Crystal, Space group, Theory, Result
MgZn5S3Se3, P3m1, DFT-r2SCAN, unit-cell volume (Z = 1) 259.8 Å³
Sn3SiGe8, P31m, GFN1-xTB (tight binding), volume of the unit cell 311.3 Å³; number of formula units Z 1
wurtzite-derived Mg2SbN3, -, DFT-PBEsol, unit cell volume 324.8 Å³; number of formula units Z 4
Zr3SSe5, P3m1, rev-vdW-DF2, volume of the conventional unit cell (Z = 1) 222.1 Å³